DFT results

Formula & Symmetry & Theory & Result \\
\hline
orthorhombic intermetallic BaAl$_2$ & Imma & r2SCAN meta-GGA & conventional cell volume 326.4 Å³; number of atoms in the cell 12 \\
trigonal tantalum tungsten carbide (Ta$_3$WC$_2$) & P3m1 & DFT (PBEsol) & unit cell volume (Z = 1) 79.57 Å³; volume per atom 13.26 Å³ \\
Zr4IrRh3As4 & P-43m & DFT (PBEsol) & unit cell volume 221.4 Å³; number of formula units Z 1; volume per atom 18.45 Å³ \\
rhombohedral barium gold antimonide (BaAu$_4$Sb$_2$) & R$\bar{3}$m & PET-OMAD-S (machine-learned potential) & unit cell volume (hexagonal axes, 21 atoms) 491.6 Å³; volume per atom 23.41 Å³ \\
TaCo2Al5 & I4/mmm & HSE06 hybrid DFT & unit cell volume 214.8 Å³; number of formula units Z 2 \\
tetragonal copper tin oxide (CuSn$_3$O$_4$) & P4mm & r²SCAN+rVV10 & conventional cell volume 259.6 Å³; number of formula units Z 2 \\
Mn2O3 & Pbca & HSEsol & unit cell volume 811.2 Å³; number of atoms in the cell 80 \\
tetragonal calcium silver germanide (CaAg$_2$Ge$_2$) & I4/mmm & DFT (PBEsol) & conventional cell volume 198.5 Å³; number of atoms in the cell 10 \\
monoclinic chromium(II) sulfide & - & AM05 & unit cell volume (Z = 4) 101.9 Å³ \\
Pt2TiGe & Pmm2 & r2SCAN meta-GGA & unit-cell volume (20 atoms) 331.2 Å³ \\
Ti2Ga3 & P4/m & DFT (PBE) & unit cell volume (Z = 2) 158.6 Å³; volume per atom 15.86 Å³ \\
trigonal potassium sodium copper selenide (KNaCu$_2$Se$_2$) & P$\bar{3}$m1 & r2SCAN meta-GGA & unit cell volume 131.1 Å³; number of atoms in the cell 6 \\
tetragonal La$_3$PN$_5$ & I4/mcm & r2SCAN meta-GGA & volume of the conventional unit cell (Z = 4) 519.8 Å³ \\
orthorhombic AgCdSb$_2$O$_7$ & Imma & r2SCAN meta-GGA & unit cell volume (Z = 4) 543.8 Å³; volume per atom 12.36 Å³ \\
AgAu2 & Cmcm & PET-OMat-S (machine-learned potential) & unit cell volume (Z = 4) 214.5 Å³ \\
rhombohedral Rb$_2$Hg(TeO$_3$)$_2$ & R$\bar{3}$m & r²SCAN+rVV10 & unit cell volume (hexagonal axes) 620.4 Å³; number of formula units Z 3 \\